compound & space group & functional & G0W0/r2SCAN relative band narrowing at E$_{F}$ [%] & G0W0 occupied bandwidth (r2SCAN starting point) [eV] & G0W0 quasiparticle weight at the Fermi level (r2SCAN starting point) \\
\hline
monoclinic HgTi$_{5}$S$_{8}$ & C2/m & G₀W₀@r2SCAN & -2 & 7.02 & 0.61 \\
TlSn2Se3 & Immm & G₀W₀@r2SCAN & 0.00 & 8.02 & 0.73 \\